Calculated properties

1. I-4 Ni3P(110) on I-42m Cu2ZnGeS4(110): r²SCAN+rVV10 with HSE06 band edges (remark: this method failed a lab check: a barrier's change between two metals on one substrate) electron barrier 0.369 eV, hole barrier 1.29 eV
2. tetragonal ZnSiAs2(100) contacted by hexagonal BaAg5(10-10): r²SCAN+rVV10 with HSE06 band edges (remark: this method failed a lab check: a barrier's change between two metals on one substrate) electron barrier 0.96 eV, hole barrier 0.73 eV
3. tetragonal PbTiO3(100) contacted by bcc W(110): r²SCAN+rVV10 with HSE06 band edges (remark: this method failed a lab check: a barrier's change between two metals on one substrate) electron barrier 0.29 eV, hole barrier 2.56 eV
4. Tb on BAs(001): r²SCAN with HSE06 band edges (remark: this method failed a lab check: a barrier's change between two contacts on one III–V crystal; this method failed a lab check: a barrier's change between two nitrides or other such compounds on Si or Ge; 4f levels left out) electron barrier 0.92 eV, hole barrier 0.84 eV
5. Fm-3m Cu(100) on Pmn21 AgCu2PS4(010): r²SCAN+rVV10 with HSE06 band edges (remark: this method failed a lab check: a barrier's change between two metals on one substrate) electron barrier 1.10 eV, hole barrier 1.40 eV
6. monoclinic V2O5(001) contacted by orthorhombic PdSi(111): r²SCAN+rVV10 with HSE06 band edges (remark: this method failed a lab check: a barrier's change between two metals on one substrate) electron barrier 0.285 eV, hole barrier 2.55 eV
7. interface between Ni(001) and LiF(001): r²SCAN+rVV10 with HSE06 band edges electron barrier 6.11 eV
8. RhGa on ZnO(10-10): r²SCAN with HSE06 band edges (remark: this method failed its lab check) electron barrier 0.23 eV, hole barrier 2.27 eV
9. TiRe on 3C-SiC(110): r²SCAN with HSE06 band edges (remark: this method failed its lab check) electron barrier 0.34 eV, hole barrier 1.89 eV
10. Cr3Ge on c-BN(110): r²SCAN with HSE06 band edges (remark: this method failed its lab check) electron barrier 2.90 eV, hole barrier 2.88 eV
11. monolayer MoS2 on Ni(111): r²SCAN+rVV10 with HSE06 band edges (remark: this method failed a lab check: a barrier's change between two contacts, against spectra) electron barrier 0.784 eV, hole barrier 1.293 eV
12. cubic CdS(110) contacted by tetragonal Ti2N(111): r²SCAN+rVV10 with HSE06 band edges (remark: this method failed a lab check: a barrier's change between two metals on one substrate) electron barrier -0.0715 eV, hole barrier 2.18 eV